Computed values

## Mg1 Na1 Sb1 in #129
r2SCAN+rVV10 results
computed band gap: 1.46 eV

## Na3In3HfS8 in R-3m
DFT-r2SCAN results
computed band gap: 1.87 eV

## stannite Ag2ZnSnS4
ωB97X results
computed band gap: 6.02 eV

## Cl1 I1 Pb1 in #62
DFT-HSE06 results
computed band gap: 3.55 eV

## Mg3 Ni2 Y1 in #191
r2SCAN-L results
computed band gap: 0.00 eV

## Al1 Mn8 V3 in #156
DFT-r2SCAN results
computed band gap: 0.00 eV

## KGaTe2 in I-42d
DFT-HSE06 results
computed band gap: 2.18 eV

## C13H9ClO2 in #2
DFT-HSE06 results
computed band gap: 4.40 eV

## Cs1 Na1 Sb1 in #139
DFT-HSE06 results
computed band gap: 0.48 eV

## tetragonal SiS2 in #122, under +2.25% shear between [110] and [001]
DFT-HSE06 results
computed band gap: 4.23 eV

## Ag1 In1 Ta1 Zn1 in #99, constrained to the ZrAgZnIn lattice
HISS results
computed band gap: 0.00 eV

## C22H3 in #2
DFT-HSE06 results
computed band gap: 0.00 eV

## AgSb in C2/m
DFT-r2SCAN results
computed band gap: 0.00 eV

## RbAuI2Br in C2/m
r2SCAN+rVV10 results
computed band gap: 0.42 eV

## Cd2 S2 Se3 Zn3 in #4
DFT-HSE06 results
computed band gap: 2.28 eV

## C2 N2 Ti5 V3 in #8, (010) surface plane, slab thickness = 3.4 Å
DFT (LDA) results
computed band gap: 0.00 eV

## α-Bi2O2(SeO3)
GW (G0W0@r2SCAN) results
computed band gap: 4.60 eV

## Ag1 Pb1 S2 Se1 Y1 in #63, constrained to the BaYAgS2Se lattice
CAM-B3LYP results
computed band gap: 4.60 eV

## K3 Na1 S6 U2 in #12
DFT-HSE06 results
computed band gap: 2.42 eV

## Mn1 N2 Sc1 in #12
DFT-r2SCAN results
computed band gap: 0.31 eV

## tetragonal ZrO2, pressure: 5 GPa
SCAN+rVV10 results
computed band gap: 4.59 eV
experiment: ZrO2 (tetragonal, P42/nmc) at ambient pressure: band gap = 5.8 eV

## LaEuBr4 in C2/c
DFT-HSE06 results
computed band gap: 0.00 eV

## Mg3 O5 Zn2 in #139, pressure: 12 GPa
evGW0@r2SCAN results
computed band gap: 5.37 eV

## Cr1 In2 S6 Y1 in #146
DFT-HSE06 results
computed band gap: 2.62 eV